We ran DFT (r2SCAN) on the (112) face of Nd₂Au₅Zn₅ [Pmmm, #47] and found that its workfunction is 3.87 eV.
We ran DFT (r2SCAN) on Ca₃Mg₂In [P4/mmm, #123] and found that its formation enthalpy is -0.26 eV/atom.
When Zr₄O₂SbS [P6̄m2, #187] is calculated with hybrid DFT (HSE06), the average volume per atom is 15.9 A^3/atom.
We ran PET-OMat-S (machine-learned potential) on CaSn2Te3 [Immm] and found that its formation enthalpy is -0.73 eV/atom.
We ran DFT (r2SCAN) on La₃In₃AlGe₂ [P6̄2m, #189] and found that its imaginary part of the interband dielectric function at 3 eV is 17 and its imaginary part of the interband dielectric function at 5 eV is 5.7.
When Ir₃Zn [Imm2, #44] is calculated with DFT (r2SCAN), the reflectivity at 450 nm is 63 %, the reflectivity at 550 nm is 62 %, the reflectivity at 633 nm is 66 % and the reflectivity at 650 nm is 66 %.
We ran PET-OMat-S (machine-learned potential) on Cr4AlGa [P4/nmm] and found that its modulus of rigidity (Hill average) is 90.98 GPa, its Young's modulus E in the Hill approximation is 212.1 GPa, its C11 is 203.5 GPa, its C12 is 37.52 GPa, its C13 is 65.22 GPa and its C33 is 213.0 GPa.
We ran DFT (r2SCAN) on TaNbSi [Fmmm, #69] and found that its abs(C_Q) for Nb is 24.7 MHz, its Nb NQR frequency ν_NQR (highest line) is 4.05 MHz, its electric field gradient V_zz at Si is 4.17 ×10²¹ V/m² and its η of the EFG at Si is 0.00.
We ran hybrid DFT (HSE06) on In₆Sb₃Te₂Se [C2/m, #12] and found that its lowest zone-center optical phonon frequency (negative if imaginary) is -32.38 cm^-1.
We ran r²SCAN+U on Na₂Ni(SeO₄)₂·2H₂O [P1̄, #2] and found that its root-mean-square displacement of Na along one axis at 298 K is 0.143 Å, its root-mean-square displacement of Ni along one axis at 298 K is 0.090 Å, its root-mean-square displacement of H along one axis at 298 K is 0.162 Å, its root-mean-square displacement of Se along one axis at 298 K is 0.087 Å and its root-mean-square displacement of O along one axis at 298 K is 0.114 Å.
When RbCr2F12 [P1] is calculated with r²SCAN+U+rVV10, the electric field gradient V_zz at Rb is 1.60 ×10²¹ V/m², the η of the EFG at Rb is 0.20, the abs(C_Q) for Rb is 5.18 MHz and the Rb NQR frequency ν_NQR (highest line) is 2.61 MHz.
When Ti2AlB6 [P6/mmm] is calculated with DFT (r2SCAN), the CIELAB lightness L* is 77, the a* is 0.00, the yellowness (b*) is 0.00 and the C* value in CIELAB color space is 0.00.
We ran r²SCAN+rVV10 on Nd₂GeCl₂ [P3̄m1, #164] (remark: 4f levels left out) and found that its theoretical smallest direct band-gap energy E_g,dir is 0.55 eV.
We ran r²SCAN+rVV10 on Rb₂Ge₂Se₅ [Cm, #8] and found that its formation enthalpy is -0.77 eV/atom.
We ran hybrid DFT (HSE06) on Li₂Cd₂O₃ [C2/m, #12] and found that its theoretical smallest direct band-gap energy E_g,dir is 1.82 eV and its theoretical E_g^SOC is 1.64 eV.
We ran DFT (r2SCAN) on ZnSnAsP [Cc, #9] (at a temperature of 600 K) and found that its phonon thermal conductivity along the a axis is 9.8 W/(m·K), its b-axis lattice thermal conductivity is 9.1 W/(m·K) and its lattice thermal conductivity along the c axis is 10 W/(m·K).
We ran DFT (r2SCAN) on Fe₄Al₁₃ [C2/m, #12] and found that its net magnetic moment μ is 0.00 μ_B/atom.
When interstitial Al in monoclinic GaAlO3 [C2/m] is calculated with DD-RSH-CAM, the ε(+3/+1) − E_v is 5.21 eV and the E_c − ε(+3/+1) is 1.81 eV.
When Mn₅O₈ [C2/m, #12] is calculated with r²SCAN+U, the root-mean-square displacement of Mn along one axis at 0 K is 0.038 Å and the root-mean-square displacement of O along one axis at 0 K is 0.052 Å.
We ran DFT (PBEsol) on Ge [P43212] and found that its C33 is 86.28 GPa, its C44 is 48.77 GPa, its ν_H is 0.189, its estimated Vickers hardness (empirical correlation) is 7.134 GPa, its longitudinal sound velocity v_l (polycrystalline) is 4.577 km s⁻¹ and its speed of sound (shear waves, polycrystal) is 2.834 km s⁻¹. Experimentally, Ge (Fd-3m) has a longitudinal speed of sound of 5400 m/s (low frequency) and a transverse speed of sound of 3.1 km/s (293 K). Experimentally, Ge (cubic, Fd-3m) has a Poisson's ratio of 0.278. Experimentally, Ge (diamond, Fd-3m) has a Vickers hardness of 780 kgf/mm².
We ran r²SCAN+rVV10 on Nd2TeS2 [P-3m1] (at 300 K) and found that its phonon thermal conductivity along the a axis is 3.8 W/(m·K), its b-axis lattice thermal conductivity is 3.8 W/(m·K) and its lattice thermal conductivity along the c axis is 4.5 W/(m·K).
We ran PET-MAD-S 1.6 (machine-learned potential) on Ti₂Mo₂CN [Imm2, #44] ((100) biaxial strain, ε = -1.5%) and found that its energy difference ΔE with respect to the unstrained lattice is 6.817 meV/atom and its mean in-plane stress σ_∥ (positive = tensile) is -6.078 GPa.
When As on Si's site in alpha-Si3N4 [P31c] (site 6c at 0.08 0.51 0, in the growth that favours it most) is calculated with r²SCAN with HSE06 band edges (remark: further charges may be stable), the E_form at the VBM (q = +1) is 0.87 eV, the E_form at the VBM (q = 0) is 4.70 eV, the E_form at the VBM (q = -1) is 7.67 eV, the E_form at the VBM (q = -2) is 12.89 eV and the E_form at the VBM (q = -3) is 18.09 eV.
We ran hybrid DFT (HSE06) on Zn₃NF₃ [Pm3̄m, #221] and found that its theoretical energy band gap is 2.95 eV.